Calculated properties

| Compound | Space group | Theory | Result |
|---|---|---|---|
| Zr4MoZn3 | P4/mmm, #123 | r²SCAN | plasma frequency 3.43 eV; rms Fermi velocity 3.73 ×10⁵ m/s; resistivity times mean free path 16.3 ×10⁻¹⁶ Ω m²; lowest plasma frequency 2.64 eV; highest plasma frequency 3.77 eV; resistivity times mean free path along best axis 14.0 ×10⁻¹⁶ Ω m² |
| Au5ZnSb | P4/mmm, #123 | r²SCAN | plasma frequency 6.98 eV; rms Fermi velocity 9.87 ×10⁵ m/s; resistivity times mean free path 10.5 ×10⁻¹⁶ Ω m²; lowest plasma frequency 6.78 eV; highest plasma frequency 7.37 eV; resistivity times mean free path along best axis 9.68 ×10⁻¹⁶ Ω m² |
| VMo3 | Fm-3m, #225 | r²SCAN | plasma frequency 7.44 eV; rms Fermi velocity 8.11 ×10⁵ m/s; resistivity times mean free path 7.54 ×10⁻¹⁶ Ω m² |
| CrPt6Al | P4/mmm, #123 | r²SCAN | plasma frequency 4.60 eV; rms Fermi velocity 3.29 ×10⁵ m/s; resistivity times mean free path 8.93 ×10⁻¹⁶ Ω m²; lowest plasma frequency 4.34 eV; highest plasma frequency 4.72 eV; resistivity times mean free path along best axis 8.47 ×10⁻¹⁶ Ω m² |
| SrPtZn2Ge | Imm2 | r²SCAN | plasma frequency 5.17 eV; rms Fermi velocity 6.49 ×10⁵ m/s; resistivity times mean free path 12.6 ×10⁻¹⁶ Ω m²; lowest plasma frequency 4.84 eV; highest plasma frequency 5.55 eV; resistivity times mean free path along best axis 10.2 ×10⁻¹⁶ Ω m² |
| Ce2Co15Ga2 | R-3m, #166 | r²SCAN | plasma frequency 2.79 eV; rms Fermi velocity 2.38 ×10⁵ m/s; resistivity times mean free path 20.2 ×10⁻¹⁶ Ω m²; lowest plasma frequency 2.59 eV; highest plasma frequency 3.16 eV; resistivity times mean free path along best axis 19.1 ×10⁻¹⁶ Ω m² |
| RhPt5Cu2 | Pbam | r²SCAN | plasma frequency 5.48 eV; rms Fermi velocity 4.87 ×10⁵ m/s; resistivity times mean free path 8.62 ×10⁻¹⁶ Ω m²; lowest plasma frequency 5.32 eV; highest plasma frequency 5.60 eV; resistivity times mean free path along best axis 8.24 ×10⁻¹⁶ Ω m² |
| Sc6NiRu5 | Immm, #71 | r²SCAN | plasma frequency 5.86 eV; rms Fermi velocity 6.37 ×10⁵ m/s; resistivity times mean free path 9.62 ×10⁻¹⁶ Ω m²; lowest plasma frequency 5.43 eV; highest plasma frequency 6.34 eV; resistivity times mean free path along best axis 8.26 ×10⁻¹⁶ Ω m² |